{"compound": "HfVO4", "space_group": "P2/c", "system": "ion: O, by: vacancy, directions: 3", "method": "a search for hops corrected in HSE06 (with a learned potential, which alone relaxed some or all structures)", "remark": "here with no correction for the supercell's size", "HSE06 hybrid-functional 3D percolation barrier for oxygen vacancy hopping [eV]": 0.89}